{"compound": "MgSnZn2O4", "space_group": "#111", "method": "DFT (PBE)", "unit cell volume (Z = 1) [Å³]": 112.2}
{"compound": "LiAuCl2", "space_group": "#166", "method": "r2SCAN+D4", "volume of the unit cell (hexagonal axes) [Å³]": 251.3, "number of formula units Z": 3}
{"compound": "BaV2O6 (barium metavanadate)", "space_group": "#21", "method": "r2SCAN+rVV10", "volume of the conventional unit cell (54 atoms) [Å³]": 835.4}
{"compound": "CaLaYO4", "space_group": "#62", "method": "r2SCAN meta-GGA", "unit cell volume [Å³]": 411.6, "number of atoms in the cell": 28, "volume per atom [Å³]": 14.70}
{"compound": "LuGeBi", "space_group": "Cmcm", "method": "r2SCAN-L", "unit-cell volume [Å³]": 296.0, "number of formula units Z": 4}
{"compound": "antiperovskite Ca3SnO", "space_group": "#221", "method": "r2SCAN meta-GGA", "volume of the conventional unit cell [Å³]": 111.8, "number of formula units Z": 1}
{"compound": "LaN (lanthanum nitride)", "space_group": "#160", "method": "HSE06 hybrid DFT", "cell volume (hexagonal axes, 6 atoms) [Å³]": 111.4}
{"compound": "Be13C5N2", "space_group": "#58", "method": "r2SCAN meta-GGA", "volume of the unit cell [Å³]": 541.6, "number of atoms in the cell": 80}
{"compound": "HfTeS", "space_group": "P2/m", "method": "r2SCAN+rVV10", "cell volume (24 atoms) [Å³]": 646.6}
{"compound": "fluorite-type PtSn2", "method": "revPBE", "unit-cell volume (Z = 4) [Å³]": 286.9}
{"compound": "Ni3GeSi", "space_group": "#187", "method": "r2SCAN+rVV10", "volume of the conventional unit cell (Z = 1) [Å³]": 60.50}
{"compound": "Cs2MnBr4 (cesium tetrabromomanganate(II))", "space_group": "#62", "method": "r2SCAN+rVV10", "volume of the conventional unit cell (28 atoms) [Å³]": 1058}